Q: What does r²SCAN give for rhombohedral Sc4RuCu2In [R-3m]?
A: The imaginary part of the dielectric constant due to interband transitions at 0.5 eV is 85, the imaginary part of the dielectric constant due to interband transitions at 0.75 eV is 50, the imaginary part of the dielectric constant due to interband transitions at 1 eV is 23, the imaginary part of the dielectric constant due to interband transitions at 1.25 eV is 13, the imaginary part of the dielectric constant due to interband transitions at 1.5 eV is 11 and the imaginary part of the dielectric constant due to interband transitions at 2 eV is 14.

Task: estimate the r²SCAN result for monoclinic AgAl3 [P2/c].
Answer: imaginary part of the dielectric constant due to interband transitions at 0.5 eV 146, imaginary part of the dielectric constant due to interband transitions at 0.75 eV 86, imaginary part of the dielectric constant due to interband transitions at 1 eV 51, imaginary part of the dielectric constant due to interband transitions at 1.25 eV 35, imaginary part of the dielectric constant due to interband transitions at 1.5 eV 29 and imaginary part of the dielectric constant due to interband transitions at 2 eV 26

Q: What does r²SCAN give for tetragonal YSc2InC [P4/mmm]?
A: The imaginary part of the dielectric constant due to interband transitions at 0.5 eV is 23, the imaginary part of the dielectric constant due to interband transitions at 0.75 eV is 17, the imaginary part of the dielectric constant due to interband transitions at 1 eV is 15, the imaginary part of the dielectric constant due to interband transitions at 1.25 eV is 14, the imaginary part of the dielectric constant due to interband transitions at 1.5 eV is 14 and the imaginary part of the dielectric constant due to interband transitions at 2 eV is 16.

Q: What does r²SCAN give for orthorhombic MgPt5 [Cmmm]?
A: The imaginary part of the dielectric constant due to interband transitions at 0.5 eV is 124, the imaginary part of the dielectric constant due to interband transitions at 0.75 eV is 83, the imaginary part of the dielectric constant due to interband transitions at 1 eV is 62, the imaginary part of the dielectric constant due to interband transitions at 1.25 eV is 48, the imaginary part of the dielectric constant due to interband transitions at 1.5 eV is 41 and the imaginary part of the dielectric constant due to interband transitions at 2 eV is 28.

Task: estimate the r²SCAN result for tetragonal Pd9Sn2Te [P4/mmm].
Answer: imaginary part of the dielectric constant due to interband transitions at 0.5 eV 47, imaginary part of the dielectric constant due to interband transitions at 0.75 eV 30, imaginary part of the dielectric constant due to interband transitions at 1 eV 41, imaginary part of the dielectric constant due to interband transitions at 1.25 eV 45, imaginary part of the dielectric constant due to interband transitions at 1.5 eV 44 and imaginary part of the dielectric constant due to interband transitions at 2 eV 30

Task: estimate the r²SCAN result for tetragonal Hf2InAl [P4/mmm].
Answer: imaginary part of the dielectric constant due to interband transitions at 3 eV 14 and imaginary part of the dielectric constant due to interband transitions at 5 eV 11

Task: estimate the r²SCAN result for tetragonal SrCaRu2Si2 [P4mm].
Answer: imaginary part of the dielectric constant due to interband transitions at 0.5 eV 1.2, imaginary part of the dielectric constant due to interband transitions at 0.75 eV 24, imaginary part of the dielectric constant due to interband transitions at 1 eV 43, imaginary part of the dielectric constant due to interband transitions at 1.25 eV 24, imaginary part of the dielectric constant due to interband transitions at 1.5 eV 17 and imaginary part of the dielectric constant due to interband transitions at 2 eV 11

Q: What does r²SCAN give for tetragonal Sr2Zn4InAl3 [P-4m2]?
A: The imaginary part of the dielectric constant due to interband transitions at 0.5 eV is 32, the imaginary part of the dielectric constant due to interband transitions at 0.75 eV is 23, the imaginary part of the dielectric constant due to interband transitions at 1 eV is 13, the imaginary part of the dielectric constant due to interband transitions at 1.25 eV is 14, the imaginary part of the dielectric constant due to interband transitions at 1.5 eV is 17 and the imaginary part of the dielectric constant due to interband transitions at 2 eV is 21.

Task: estimate the r²SCAN result for tetragonal Ta4ZnSi [I422].
Answer: imaginary part of the dielectric constant due to interband transitions at 0.5 eV 43, imaginary part of the dielectric constant due to interband transitions at 0.75 eV 30, imaginary part of the dielectric constant due to interband transitions at 1 eV 28, imaginary part of the dielectric constant due to interband transitions at 1.25 eV 25, imaginary part of the dielectric constant due to interband transitions at 1.5 eV 24 and imaginary part of the dielectric constant due to interband transitions at 2 eV 22

Q: What does r²SCAN give for orthorhombic Hf2RuRh [Pmma]?
A: The imaginary part of the dielectric constant due to interband transitions at 3 eV is 12 and the imaginary part of the dielectric constant due to interband transitions at 5 eV is 14.

Task: estimate the r²SCAN result for rhombohedral Mg4Pd2PtAg [R-3m].
Answer: imaginary part of the dielectric constant due to interband transitions at 3 eV 6.8 and imaginary part of the dielectric constant due to interband transitions at 5 eV 3.3

Task: estimate the r²SCAN result for orthorhombic Cu2Au6Al [Fmmm].
Answer: imaginary part of the dielectric constant due to interband transitions at 0.5 eV 89, imaginary part of the dielectric constant due to interband transitions at 0.75 eV 39, imaginary part of the dielectric constant due to interband transitions at 1 eV 21, imaginary part of the dielectric constant due to interband transitions at 1.25 eV 12, imaginary part of the dielectric constant due to interband transitions at 1.5 eV 8.0 and imaginary part of the dielectric constant due to interband transitions at 2 eV 4.7